| formula | symmetry | method | result |
|---|---|---|---|
| Tl$_2$MgP$_2$ | P6$_3$/mmc, No. 194 | PBEsol | cell volume V 237.2 Å³; number of formula units Z 2 |
| Bi$_3$RbO$_4$F$_2$ | Amm2, No. 38 | r2SCAN | cell volume V 371.6 Å³; number of atoms in the cell 20 |
| NiTlCl$_3$ | P6$_3$/mmc, No. 194 | r2SCAN+U | cell volume V (10 atoms) 241.6 Å³ |
| Pd$_6$BC | P312, No. 149 | r2SCAN | volume of the conventional unit cell (Z = 1) 105.9 Å³ |
| CdSnPAs | R3m | PBEsol | unit cell volume (hexagonal axes) 321.9 Å³; number of formula units Z 3; volume per atom 26.83 Å³ |
| NbZrO$_4$ | P4/mmm, No. 123 | MACE-MPA-0 (machine-learned potential) | cell volume (Z = 1) 65.94 Å³; volume per atom 10.99 Å³ |
| Sn$_3$Ge$_3$Si$_2$ | P3m1, No. 156 | SCAN+rVV10 | conventional cell volume 208.4 Å³; number of formula units Z 1 |
| Sr4Li3AgTe4F4 | I-42m | r2SCAN | cell volume V (32 atoms) 712.6 Å³ |
| GaNbOs$_2$ | Fm$\bar{3}$m, No. 225 | r2SCAN | cell volume V (Z = 4) 238.9 Å³ |
| WV | Pm$\bar{3}$m, No. 221 | PBEsol | unit cell volume (2 atoms) 28.32 Å³; volume per atom 14.16 Å³ |
| Bi$_2$AuRuO$_6$ | R3, No. 146 | SevenNet-l3i5 (machine-learned potential) | unit cell volume (hexagonal axes) 453.1 Å³; number of formula units Z 3; volume per atom 15.10 Å³ |
| Al$_2$LiSe$_3$I | Cm, No. 8 | r2SCAN+rVV10 | cell volume V 365.1 Å³; number of atoms in the cell 14 |
| Ga2AlAs3 | Imm2 | revPBE | unit cell volume 296.2 Å³; number of formula units Z 2 |
| TaTiC | R3m | PBEsol | conventional cell volume (hexagonal axes) 476.2 Å³; number of formula units Z 12 |
| Fe3Al4Si | P4/mmm | PBEsol | unit cell volume 94.96 Å³; number of atoms in the cell 8; volume per atom 11.87 Å³ |
| Tl4Se3S | Fmm2 | PET-OMat-S (machine-learned potential) | unit cell volume 952.7 Å³; number of atoms in the cell 32 |